[HSE06] Ge0.3Si0.09Sb0.19Se0.42 glass (remark: a learned potential made the glass): calculated gap without tail states = 1.590 eV
[HSE06] Si0.15Se0.85 glass (remark: a learned potential made the glass): calculated gap without tail states = 2.471 eV
[HSE06] Ge0.16Sb0.13Te0.369Se0.341 glass (remark: a learned potential made the glass): calculated gap without tail states = 1.673 eV
[HSE06] Sb0.25Te0.66Se0.09 glass (remark: a learned potential made the glass): calculated gap without tail states = 1.110 eV
[r2SCAN+D3] Ge0.38S0.62 glass (remark: a learned potential made the glass): calculated gap without tail states = 2.214 eV